## monoclinic La3YO6 (No. 8)
DFT-r2SCAN results
mean distance from Y to its 7 nearest neighbours: 2.445 Å
mean distance from La to its 7 nearest neighbours: 2.516 Å